Calculated properties

compound	symmetry	functional	result
S<sub>5</sub>SbSc<sub>2</sub>	P-3m1, trigonal	r2SCAN+rVV10	conventional cell volume 177.2 Å³; number of formula units Z 1
AuLa	Pnma, orthorhombic	r2SCAN	unit-cell volume 220.9 Å³; number of formula units Z 4; volume per atom 27.61 Å³
B<sub>4</sub>CsHf<sub>8</sub>S<sub>18</sub>Sc<sub>12</sub>	Pmm2, orthorhombic	r2SCAN+rVV10	volume of the unit cell (Z = 1) 792.9 Å³
Li<sub>6</sub>MoN<sub>4</sub>	P4<sub>2</sub>/nmc, tetragonal	HSE06	cell volume V 213.0 Å³; number of formula units Z 2
Pb2Lu2O7	Fd-3m	r2SCAN	volume of the unit cell (Z = 8) 1177 Å³
ordered CaBiO<sub>2</sub>I<sub>0.75</sub>Br<sub>0.25</sub>	Cm, monoclinic	MACE-MPA-0+D3(BJ) (machine-learned potential)	volume of the conventional unit cell 839.0 Å³; number of atoms in the cell 40
Mg<sub>3</sub>Rh<sub>5</sub>	Cmmm, orthorhombic	r2SCAN	unit cell volume 231.8 Å³; number of atoms in the cell 16
Al<sub>3</sub>LaS<sub>6</sub>	R3, rhombohedral	OFR2	cell volume (hexagonal axes) 574.8 Å³; number of formula units Z 3
CdMg<sub>2</sub>S<sub>5</sub>Sn<sub>2</sub>	R3m, rhombohedral	r2SCAN	volume of the unit cell (hexagonal axes, 30 atoms) 628.2 Å³
BiNaO<sub>2</sub>	Cc, monoclinic	r2SCAN+rVV10	cell volume (Z = 4) 242.7 Å³; volume per atom 15.17 Å³
CdMgTe2	P3m1	PBE	volume of the conventional unit cell 140.5 Å³; number of formula units Z 1
Co<sub>10</sub>LuY	P6/mmm, hexagonal	PBE	cell volume V (Z = 1) 163.8 Å³; volume per atom 13.65 Å³